Calculated properties

* LaZn5(0001) (P6/mmm)/Ru(0001) (P63/mmc): r²SCAN+rVV10 work of interfacial separation 4.25 J/m², shortest interatomic distance across the interface 2.62 Å, work function difference (LaZn5 minus Ru) -0.404 eV
* Pnna BiTaO4(010) on R-3 CaSnF6(01-12): r²SCAN+rVV10 work of interfacial separation 0.236 J/m², shortest interatomic distance across the interface 2.82 Å, interfacial dipole energy 0.0204 eV
* Si(110) (Fd-3m)/HgCdTe2(100) (P-4m2) [zincblende (110)]: r²SCAN+rVV10 work of interfacial separation 1.47 J/m², shortest interatomic distance across the interface 2.42 Å, interfacial dipole energy 0.54 eV
* Ir(100) (Fm-3m)/Pt(100) (Fm-3m), coincidence cell 3: r²SCAN+rVV10 work of interfacial separation 6.08 J/m², shortest interatomic distance across the interface 2.73 Å, work function difference (Ir minus Pt) -0.121 eV
* GaN(110) (F-43m)/SiGe(110) (F-43m): r²SCAN+rVV10 work of interfacial separation 2.36 J/m², shortest interatomic distance across the interface 1.78 Å, interfacial dipole energy -0.71 eV
* F-43m AlAs(110) on Pnma CaSnO3(001): r²SCAN+rVV10 work of interfacial separation 2.00 J/m², shortest interatomic distance across the interface 1.85 Å, interfacial dipole energy 1.10 eV
* Ti(0001) bonded to orthorhombic perovskite-type SrHfO3(001): r²SCAN+rVV10 (remark: this method failed a lab check: a work of adhesion's change between two substrates) work of separation (WoS) 2.36 J/m², work of adhesion (capped at twice the metal surface energy) 2.36 J/m², contact angle (CA) 91.1 °
* RuAl(110) (Pm-3m)/TiO2(110) (P42/mnm): r²SCAN+rVV10 (remark: this method failed a lab check: work of separation) work of interfacial separation 1.52 J/m²
* SrTiO3(110) (Pm-3m)/GaAs(110) (F-43m): r²SCAN+rVV10 work of interfacial separation 1.21 J/m², shortest interatomic distance across the interface 1.96 Å, interfacial dipole energy -1.42 eV
* Ag(111) on Li2CO3(001) (zabuyelite structure): r²SCAN+rVV10 (remark: this method failed a lab check: a work of adhesion's change between two substrates) work of separation (WoS) 0.410 J/m², work of adhesion (capped at twice the metal surface energy) 0.410 J/m², contact angle (CA) 132 °
* PtS(100) (P42/mmc)/Ge4As2Te7(0001) (R-3m): r²SCAN+rVV10 work of interfacial separation 1.15 J/m², shortest interatomic distance across the interface 2.64 Å, interfacial dipole energy 0.90 eV
* Au(111) (Fm-3m)/Cr2AlC(0001) (P63/mmc): r²SCAN+rVV10 work of interfacial separation 3.97 J/m², shortest interatomic distance across the interface 2.78 Å, work function difference (Au minus Cr2AlC) 0.65 eV
* As2Te3(001) (C2/m)/Li2ZrF6(10-11) (P-31m): r²SCAN+rVV10 work of interfacial separation 0.16 J/m², shortest interatomic distance across the interface 2.92 Å, interfacial dipole energy -0.12 eV
* P-3m1 Ni2In3(10-10) on P4/nmm BiOCl(001): r²SCAN+rVV10 (remark: this method failed a lab check: work of separation) work of interfacial separation 0.371 J/m²
* Pnma LaInO3(100) on P-4m2 AlInP2(112) [zincblende (110)]: r²SCAN+rVV10 work of interfacial separation 1.57 J/m², shortest interatomic distance across the interface 1.80 Å, interfacial dipole energy -1.16 eV
* PtSi(100) (Pnma)/GaN(10-10) (P63mc): r²SCAN+rVV10 (remark: this method failed a lab check: work of separation) work of interfacial separation 2.23 J/m²